First-principles data

compound, space group, case, functional, remark, result
Pt5Cu4(100) surface, I4/mmm, 12.1-Å-thick slab, r2SCAN, -, average nearest-neighbor distance ⟨dNN⟩ 2.596 Å; slab thickness between the outermost nuclei 10.67 Å; shortest interatomic distance d_min 2.537 Å
MgTi4S8, C2/m, -, r2SCAN, -, real part ε1 of the complex permittivity for 633 nm light 4.4; ε2 at 633 nm 9.0
La5Os2O12, C2/m, -, r2SCAN, -, G 60 GPa; E 159 GPa
amorphous Al91Y9 oxide, -, -, r²SCAN with HSE06's shift, a learned potential made the glass, computed optical band gap (Tauc) 5.769 eV; n at 633 nm 1.705
Ba3Ag4Ga4, Immm, -, r2SCAN, -, 450 nm reflectance 58 %; 550 nm reflectance 69 %; 633 nm reflectance 71 %; 650 nm reflectance 71 %
Ba3AgIn, Cmcm, -, r²SCAN+rVV10, -, G 9.6 GPa; E 24.2 GPa; Poisson's coefficient ν 0.27; density 5.09 g cm⁻³; bulk modulus under hydrostatic loading 17.1 GPa; elastic anisotropy index Aᵁ 0.38
C7H6CuMo2N4O7, P-1, -, r²SCAN+rVV10, -, effective electron mass at 23° to the [1−1−1] direction 20 m_e; effective electron mass at 17° to the [110] direction 27 m_e; effective electron mass at 7° to the [101] direction 47 m_e
Ta2Sn, I4/mmm, -, r2SCAN, -, Ta 5d orbital occupancy per atom 4.1; EF-referenced center of mass of the occupied Ta 5d partial DOS -2.25 eV; Sn 5s orbital occupancy per atom 1.3; EF-referenced center of mass of the occupied Sn 5s partial DOS -8.65 eV; Sn 5p orbital occupancy per atom 2.8; EF-referenced center of mass of the occupied Sn 5p partial DOS -3.85 eV